compound	space group	system	functional	remark	result
AlₓTi₁₋ₓB₂ (x = 0.75)	P6/mmm	disordered solid solution	r2SCAN meta-GGA	-	mixing energy 36.2 meV atom⁻¹; regular solution parameter Ω 0.578 eV per shared site; D_calc 3.53 g/cm3; V/V_Vegard − 1 -0.3 %
Sr3Ga3TaSi2O14	P321	holes	r2SCAN+SOC	The holes are so heavy that they may hop rather than move in bands, which the calculation assumes	maximum S²σ/τ at 300 K 11 ×10¹⁰ W/(m K² s); maximum S²σ/τ at 600 K 10 ×10¹⁰ W/(m K² s); maximum S²σ/τ at 900 K 10 ×10¹⁰ W/(m K² s)
Sb₂Se₂Te	R3̄m	neutral Te vacancy (V_Te), tellurium chemical potential at its upper limit	r2SCAN+rVV10	-	ΔEf 1.82 eV
O₅V₂	Pnma	(103)-oriented surface, outermost layer 2 O (out of VO₂), subsurface O (out of VO₂), O, O, V, V, VO (out of VO₂), V (out of VO₂) and 2 O, from the bulk band edges	r2SCAN+rVV10	-	surface ionization potential (IP) 8.83 eV
CrO₇RuY₂	Imma	-	HSE06 hybrid DFT	-	calculated bandgap 0.59 eV
AgNi₂Sn	Cmcm	-	r2SCAN-L	-	density of states N(E) averaged over approximately EF ± 0.2 eV 0.546 states/eV per atom
As₂Ba₂Mn₂O	C2/m	(001)-oriented surface, outermost layer Ba, subsurface As	r2SCAN meta-GGA	-	sphere-integrated magnetic moment of the topmost manganese atoms 3.66 μB
Lu₂NbO₈V	C2	pressure: 3 GPa	vdW-DF-cx	-	calculated bandgap 2.60 eV
rhombohedral KNbO3	R3m	+1% biaxial strain in the (10-10) plane	HSE06 hybrid DFT	-	calculated bandgap 3.54 eV
GeBr2F10	P21/c	-	HSE06 hybrid DFT	-	calculated bandgap 4.93 eV
Mn4Fe2P3	Amm2	-	r2SCAN meta-GGA	-	magnetization 1.21 T; spin polarization P at the Fermi energy 3 %
GdO₃Y	Pnma	-	r2SCAN and HSE06	has imaginary modes	ε_inf 3.95; refractive index n 1.99; double refraction 0.060; below-gap reflectance 0.109; electronic polarisability 8.50 Å³ per formula unit; max. polar LO freq. 659 1/cm
Ir₂MoTi₃	Cmmm	-1% equibiaxial strain in (001)	r2SCAN meta-GGA	-	wavenumber of the lowest-lying optical phonon at the Brillouin zone centre (negative if imaginary) 111.5 1/cm
La2MgPt3Al4	P-4m2	-	r2SCAN meta-GGA	-	n(La 5d) per atom summed over filled states 2.2; centre of gravity of the occupied La 5d states with respect to the Fermi energy -2.30 eV; n(La 4f) per atom summed over filled states 0.2; centre of gravity of the occupied La 4f states with respect to the Fermi energy -1.86 eV; n(Pt 5d) per atom summed over filled states 9.0; centre of gravity of the occupied Pt 5d states with respect to the Fermi energy -3.61 eV
Tb2CdGe2	P4/mbm	(221) surface	r2SCAN meta-GGA	-	γ_surf 1.21 J m⁻²
AuCa₂Zn₃	Cm	-	r2SCAN meta-GGA	-	majority-minus-minority spin polarisation of the current 0.00 %; lowest plasma frequency ωp along any direction 3.81 eV; largest plasma energy ħω_p along any direction 4.99 eV; ρλ product 15.0 10⁻¹⁶ Ω m²; product of bulk resistivity and mean free path along the most favourable axis 13.1 10⁻¹⁶ Ω m²; resistivity times electron mean free path along the axis where the product is largest 17.4 10⁻¹⁶ Ω m²
Br₃H₃NSc	P1̄	electrons as charge carriers	r2SCAN+SOC	The electrons are so heavy that they may hop rather than move in bands, which the calculation assumes	thermopower at 900 K for a doping level of 1e+18 cm⁻³ -798 μV K⁻¹; thermopower at 900 K for a doping level of 1e+19 cm⁻³ -599 μV K⁻¹; thermopower at 900 K for a doping level of 1e+20 cm⁻³ -401 μV K⁻¹; thermopower at 900 K for a doping level of 1e+21 cm⁻³ -203 μV K⁻¹
BSe₃Sr	P2₁/c	-	HSE06 hybrid DFT	-	calculated bandgap 1.97 eV
RbCr3S3	P63/m	at 600 K	r2SCAN meta-GGA	-	frequency below which phonons contribute 50% of κL in 100 nm grains 99 1/cm; frequency below which phonons contribute 90% of κL in 100 nm grains 197 1/cm
B₂FeO₄	P1̄	-	r2SCAN+U and HSE06	-	wavenumber ν̃ of the most intense IR line 1008 1/cm; intensity of the strongest IR band 1838 km/mol; total IR intensity 6332 km/mol; max. polar LO freq. 1246 1/cm
YRhIr	Imma	-	r2SCAN meta-GGA	-	formation energy per atom -0.83 eV per atom
amorphous Si65La30B5 oxide	-	-	r2SCAN+rVV10	a learned potential made the glass; this method failed its lab check; its conductivities tend to be low	κAF at 300 K 0.624 W m-1 K-1; thermal diffusivity D at T = 300 K 0.327 mm²/s
AsNa₃Sb₂Sr₃	P6̄2m	-	rVV10	-	wavenumber of the lowest-lying optical phonon at the Brillouin zone centre (negative if imaginary) 82.51 1/cm
AlBaGaTe₄	P4/nbm	-	r2SCAN+rVV10	-	dω_max/dP 7.3 cm-1/GPa; mode Grüneisen parameter of the highest-frequency phonon 0.57; lowest Grüneisen parameter among modes from 50 cm-1 upward 0.1; B 26 GPa
RhAl5	Pmma	-	r2SCAN meta-GGA	-	unscreened free-electron (Drude) plasma energy 5.72 eV; lowest principal unscreened plasma frequency 4.76 eV; lowest plasmon energy 17.24 eV; LSPR quality factor −ε′/ε″ (λ = 633 nm) 0.21; absorptance averaged over the solar spectrum in the opaque limit 30 %; fraction of daylight transmitted by a 10-nm-thick film 11 %
Cr3Si-type PtTi₃	-	-	MS2	-	density of states N(E) averaged over approximately EF ± 0.2 eV 1.219 states/eV per atom
La₂Mo₂O₉	P1	-	an optimally tuned hybrid (PBE-based, with a spin-orbit correction)	-	offset of the lowest direct gap above the band gap, calculated with the optimally tuned hybrid 0.00 eV
BiCr₄Se₈	R3̄m	-	r2SCAN meta-GGA	-	Se-site μ_spin magnitude (incl. SOC) 0.17 μB; total spin magnetic moment with spin-orbit coupling 11.11 μB per formula unit
BiSbTe₃	R3m	p-type conduction	HSE06+SOC	-	thermopower at 300 K for a doping level of 1e+18 cm⁻³ 109 μV K⁻¹; thermopower at 300 K for a doping level of 1e+19 cm⁻³ 190 μV K⁻¹; thermopower at 300 K for a doping level of 1e+20 cm⁻³ 110 μV K⁻¹; thermopower at 300 K for a doping level of 1e+21 cm⁻³ 29 μV K⁻¹
Na₂O₁₃Ti₆	C2/m	-	r2SCAN meta-GGA	-	B/G 3.33; speed of sound (longitudinal) 7.17 km s⁻¹; transverse speed of sound 3.32 km s⁻¹; mean acoustic wave velocity 3.74 km s⁻¹; ΘD 484 K; minimum phonon thermal conductivity 1.5 W m-1 K-1
BaCuGa₃	I4mm	-	r2SCAN meta-GGA	-	modulus of rigidity 35.4 GPa; elastic modulus (E) 88.3 GPa; lateral contraction ratio ν 0.25; D_calc 6.40 g/cm3; bulk modulus under hydrostatic loading 58.2 GPa; universal elastic anisotropy index 0.63
P-4m2 AlInP2(112) [zincblende (110)] on F-43m BeTe(110)	-	-	r2SCAN+rVV10	-	W_sep 1.58 J m⁻²; closest atomic contact across the interface 2.14 Å; dipole-induced potential shift at the interface -0.00171 eV